{"formula": "RaLa2Mn2O7", "sg": "I4/mmm", "xc": "r²SCAN+U", "unscreened free-carrier plasma energy ħω_p [eV]": 2.21, "minimum unscreened plasma energy over polarizations [eV]": 0.29, "solar-weighted absorptance of an optically thick sample [%]": 76, "T_lum (film thickness 10 nm) [%]": 85, "hyperbolic bandwidth [eV]": 0.60, "absorptive part ε2 of the interband dielectric function averaged from 800 to 2500 nm": 5.1}
{"formula": "o'-phosphorus pentoxide", "case": "T/K = 600", "xc": "r²SCAN+rVV10", "median group velocity of heat-carrying phonons along the direction of highest thermal conductivity [km s⁻¹]": 3.2, "median lifetime of the phonons responsible for heat conduction along the easiest heat-flow direction [ps]": 1.2}
{"formula": "TlTaS2", "sg": "P6_3/mmc", "xc": "r²SCAN+rVV10", "V/N [Å³ per atom]": 20.4}
{"formula": "SnTiO3", "sg": "Amm2", "xc": "MS2", "mh* (harmonic average over directions) [m_0]": 0.433}